Simulation summary

formula  symmetry  system  theory  remark  surface electron affinity χ from a semilocal functional [eV]  semilocal ionisation potential IP = E_vac − EV [eV]
InV3O9  C2/c, No. 15  (10-1) facet  r2SCAN+rVV10  about 1.0 eV less on a face of like energy  6.52  9.57
BaSm2S4  Pnma, No. 62  (001) facet  r2SCAN+rVV10  about 1.5 eV less on a face of like energy; 4f levels left out  4.02  6.02
Sc4O4Se3  Amm2, No. 38  (100) facet  r2SCAN+rVV10  -  4.19  5.08
LiAgSiF6  P-31c  (10-10) surface  r2SCAN+rVV10  -  2.44  6.13